According to revTPSS, diiron arsenide (P4/nmm) has a unit cell volume (Z = 2) of 73.50 Å³.